Calculated properties

r2SCAN meta-GGA predicts that Cu3 Li1 S4 Ti1 in P$\bar{4}$3m, cubic has a principal EFG component V$_{zz}$ at the Li site of 0.00 ×10²¹ V/m², a principal EFG component V$_{zz}$ at the Cu site of -1.17 ×10²¹ V/m², an asymmetry parameter η of the Cu EFG tensor of 0.00, a Cu quadrupolar coupling magnitude of 6.24 MHz, a highest zero-field quadrupole resonance frequency of the Cu nuclei of 3.12 MHz and a principal EFG component V$_{zz}$ at the Ti site of 0.00 ×10²¹ V/m².
r2SCAN meta-GGA predicts that C1 Rh1 Ta2 in R$\bar{3}$m, rhombohedral has a principal EFG component V$_{zz}$ at the C site of 0.14 ×10²¹ V/m² and an asymmetry parameter η of the C EFG tensor of 0.00.
r2SCAN meta-GGA predicts that Ni2 Pd1 Te2 in C2/c, monoclinic has a principal EFG component V$_{zz}$ at the Ni site of -1.97 ×10²¹ V/m², an asymmetry parameter η of the Ni EFG tensor of 0.58, a Ni quadrupolar coupling magnitude of 7.71 MHz, a highest zero-field quadrupole resonance frequency of the Ni nuclei of 4.07 MHz, a principal EFG component V$_{zz}$ at the Pd site of -6.26 ×10²¹ V/m² and an asymmetry parameter η of the Pd EFG tensor of 0.72.
r2SCAN meta-GGA gives Al1 Au5 Cu2 in Pbam, orthorhombic a principal EFG component V$_{zz}$ at the Cu site of -0.82 ×10²¹ V/m², an asymmetry parameter η of the Cu EFG tensor of 0.74, a Cu quadrupolar coupling magnitude of 4.37 MHz, a highest zero-field quadrupole resonance frequency of the Cu nuclei of 2.37 MHz, a principal EFG component V$_{zz}$ at the Al site of 0.90 ×10²¹ V/m² and an asymmetry parameter η of the Al EFG tensor of 0.69.
r2SCAN+rVV10 predicts that BaSr2SiO in P4/mmm has a principal EFG component V$_{zz}$ at the Ba site of -10.6 ×10²¹ V/m², an asymmetry parameter η of the Ba EFG tensor of 0.00, a Ba quadrupolar coupling magnitude of 60.7 MHz, a highest zero-field quadrupole resonance frequency of the Ba nuclei of 30.3 MHz, a principal EFG component V$_{zz}$ at the Sr site of -9.06 ×10²¹ V/m² and an asymmetry parameter η of the Sr EFG tensor of 0.03.
r2SCAN meta-GGA predicts that Al1 Cu1 La4 in P2$_{1}$/m, monoclinic has a principal EFG component V$_{zz}$ at the Cu site of 8.01 ×10²¹ V/m², an asymmetry parameter η of the Cu EFG tensor of 0.34, a Cu quadrupolar coupling magnitude of 42.6 MHz, a highest zero-field quadrupole resonance frequency of the Cu nuclei of 21.7 MHz, a principal EFG component V$_{zz}$ at the Al site of -0.69 ×10²¹ V/m² and an asymmetry parameter η of the Al EFG tensor of 0.49.
r2SCAN meta-GGA gives S1 Sb3 Ti5 in P6$_{3}$/mcm, hexagonal a principal EFG component V$_{zz}$ at the Sb site of 17.9 ×10²¹ V/m², an asymmetry parameter η of the Sb EFG tensor of 0.35, a Sb quadrupolar coupling magnitude of 234 MHz, a highest zero-field quadrupole resonance frequency of the Sb nuclei of 68.7 MHz, a principal EFG component V$_{zz}$ at the S site of -1.90 ×10²¹ V/m² and an asymmetry parameter η of the S EFG tensor of 0.00.
r2SCAN meta-GGA gives O5 Sc5 Si1 in C2/m, monoclinic a principal EFG component V$_{zz}$ at the Si site of -0.64 ×10²¹ V/m² and an asymmetry parameter η of the Si EFG tensor of 0.87.
r2SCAN meta-GGA predicts that Ruddlesden–Popper Na$_{2}$La$_{2}$Ti$_{3}$O$_{10}$ has a principal EFG component V$_{zz}$ at the Na site of -0.78 ×10²¹ V/m², an asymmetry parameter η of the Na EFG tensor of 0.00, a Na quadrupolar coupling magnitude of 1.96 MHz, a highest zero-field quadrupole resonance frequency of the Na nuclei of 0.979 MHz, a principal EFG component V$_{zz}$ at the La site of 2.28 ×10²¹ V/m² and an asymmetry parameter η of the La EFG tensor of 0.00.
r2SCAN+U predicts that Al2 Ni1 O4 in P4$_{1}$22, tetragonal has a principal EFG component V$_{zz}$ at the Ni site of 0.32 ×10²¹ V/m², an asymmetry parameter η of the Ni EFG tensor of 0.27, a Ni quadrupolar coupling magnitude of 1.25 MHz and a highest zero-field quadrupole resonance frequency of the Ni nuclei of 0.633 MHz.
r2SCAN meta-GGA gives Rb2TlPaF8 in I-4m2 a principal EFG component V$_{zz}$ at the Tl site of -2.99 ×10²¹ V/m², an asymmetry parameter η of the Tl EFG tensor of 0.00, a principal EFG component V$_{zz}$ at the Pa site of -0.43 ×10²¹ V/m², an asymmetry parameter η of the Pa EFG tensor of 0.00, a principal EFG component V$_{zz}$ at the F site of 4.95 ×10²¹ V/m² and an asymmetry parameter η of the F EFG tensor of 0.12.
r2SCAN+rVV10 predicts that Ag1 S1 Te1 Y1 in P2$_{1}$, monoclinic has a principal EFG component V$_{zz}$ at the S site of 4.95 ×10²¹ V/m², an asymmetry parameter η of the S EFG tensor of 0.36, a S quadrupolar coupling magnitude of 8.31 MHz and a highest zero-field quadrupole resonance frequency of the S nuclei of 4.24 MHz.
r2SCAN meta-GGA gives Y4NiSb in P21/m a principal EFG component V$_{zz}$ at the Ni site of 7.72 ×10²¹ V/m², an asymmetry parameter η of the Ni EFG tensor of 0.78, a Ni quadrupolar coupling magnitude of 30.2 MHz and a highest zero-field quadrupole resonance frequency of the Ni nuclei of 16.6 MHz.
r2SCAN meta-GGA gives Ta4WMn5 in P4/mmm a principal EFG component V$_{zz}$ at the W site of -1.27 ×10²¹ V/m² and an asymmetry parameter η of the W EFG tensor of 0.00.
r2SCAN meta-GGA predicts that Cu1 Ir1 Zn4 in Cmcm, orthorhombic has a principal EFG component V$_{zz}$ at the Cu site of 5.73 ×10²¹ V/m², an asymmetry parameter η of the Cu EFG tensor of 0.02, a Cu quadrupolar coupling magnitude of 30.5 MHz and a highest zero-field quadrupole resonance frequency of the Cu nuclei of 15.2 MHz.
r2SCAN meta-GGA gives YZnPO in R-3m a principal EFG component V$_{zz}$ at the P site of 0.78 ×10²¹ V/m², an asymmetry parameter η of the P EFG tensor of 0.00, a principal EFG component V$_{zz}$ at the O site of -1.83 ×10²¹ V/m², an asymmetry parameter η of the O EFG tensor of 0.00, an O quadrupolar coupling magnitude of 1.14 MHz and a highest zero-field quadrupole resonance frequency of the O nuclei of 0.341 MHz.
r2SCAN meta-GGA predicts that Am1 Nb1 O6 Sr2 in P2$_{1}$/c, monoclinic has a principal EFG component V$_{zz}$ at the Sr site of -5.23 ×10²¹ V/m², an asymmetry parameter η of the Sr EFG tensor of 0.20, a Sr quadrupolar coupling magnitude of 38.6 MHz, a highest zero-field quadrupole resonance frequency of the Sr nuclei of 6.41 MHz, a principal EFG component V$_{zz}$ at the Nb site of 1.73 ×10²¹ V/m² and an asymmetry parameter η of the Nb EFG tensor of 0.87.
r2SCAN meta-GGA predicts that Mn2 N1 Ni1 in P6$_{3}$/mmc, hexagonal has a principal EFG component V$_{zz}$ at the Mn site of -1.89 ×10²¹ V/m², an asymmetry parameter η of the Mn EFG tensor of 0.23, a Mn quadrupolar coupling magnitude of 15.1 MHz, a highest zero-field quadrupole resonance frequency of the Mn nuclei of 4.48 MHz, a principal EFG component V$_{zz}$ at the Ni site of -3.04 ×10²¹ V/m² and an asymmetry parameter η of the Ni EFG tensor of 0.94.
r2SCAN meta-GGA predicts that Cu2 K2 S4 U1 in C2/m, monoclinic has a principal EFG component V$_{zz}$ at the K site of -1.04 ×10²¹ V/m², an asymmetry parameter η of the K EFG tensor of 0.23, a K quadrupolar coupling magnitude of 1.52 MHz, a highest zero-field quadrupole resonance frequency of the K nuclei of 0.767 MHz, a principal EFG component V$_{zz}$ at the Cu site of -1.14 ×10²¹ V/m² and an asymmetry parameter η of the Cu EFG tensor of 0.73.
r2SCAN+rVV10 predicts that Tl2HfI5Cl in I4mm has a principal EFG component V$_{zz}$ at the Cl site of 3.95 ×10²¹ V/m², an asymmetry parameter η of the Cl EFG tensor of 0.00, a Cl quadrupolar coupling magnitude of 7.80 MHz and a highest zero-field quadrupole resonance frequency of the Cl nuclei of 3.90 MHz.
r2SCAN meta-GGA gives La1 N1 O1 Sr1 in Pbcm, orthorhombic a principal EFG component V$_{zz}$ at the Sr site of 1.44 ×10²¹ V/m², an asymmetry parameter η of the Sr EFG tensor of 0.39, a Sr quadrupolar coupling magnitude of 10.6 MHz, a highest zero-field quadrupole resonance frequency of the Sr nuclei of 1.75 MHz, a principal EFG component V$_{zz}$ at the La site of -5.96 ×10²¹ V/m² and an asymmetry parameter η of the La EFG tensor of 0.29.
r2SCAN+rVV10 gives F3 H4 N1 O1 Ti1 in Pma2, orthorhombic a principal EFG component V$_{zz}$ at the N site of -0.86 ×10²¹ V/m², an asymmetry parameter η of the N EFG tensor of 0.32, a N quadrupolar coupling magnitude of 0.425 MHz, a highest zero-field quadrupole resonance frequency of the N nuclei of 0.353 MHz, a principal EFG component V$_{zz}$ at the Ti site of -9.07 ×10²¹ V/m² and an asymmetry parameter η of the Ti EFG tensor of 0.94.
r2SCAN+rVV10 gives C$_{14}$H$_{13}$NO$_{3}$S in P$\bar{1}$, triclinic a principal EFG component V$_{zz}$ at the N site of -8.92 ×10²¹ V/m², an asymmetry parameter η of the N EFG tensor of 0.38, a N quadrupolar coupling magnitude of 4.41 MHz, a highest zero-field quadrupole resonance frequency of the N nuclei of 3.73 MHz, a principal EFG component V$_{zz}$ at the S site of 5.93 ×10²¹ V/m² and an asymmetry parameter η of the S EFG tensor of 0.20.
r2SCAN meta-GGA predicts that In1 Rh1 Zn2 in I$\bar{4}$m2, tetragonal has a principal EFG component V$_{zz}$ at the Rh site of -2.68 ×10²¹ V/m², an asymmetry parameter η of the Rh EFG tensor of 0.00, a principal EFG component V$_{zz}$ at the In site of -6.42 ×10²¹ V/m², an asymmetry parameter η of the In EFG tensor of 0.00, an In quadrupolar coupling magnitude of 120 MHz and a highest zero-field quadrupole resonance frequency of the In nuclei of 20.0 MHz.